- monoclinic Cr3Ta8O24 (P2/m), temperature: 300: Boltzmann equation in r2SCAN+U average phonon linewidth-to-frequency ratio at room temperature from the Boltzmann transport equation with r2SCAN+U 2.19 %, wave-like tunneling fraction of the lattice thermal conductivity at room temperature from the Boltzmann transport equation with r2SCAN+U 8.86 %
- tetragonal MnFe2PdNi2 (P4mm): PBEsol+SOC magnetization M 1.82 μ_B/atom